Task: estimate the r²SCAN result for TiMoWAl (space group P4mm).
Answer: theoretical band gap 0.0 eV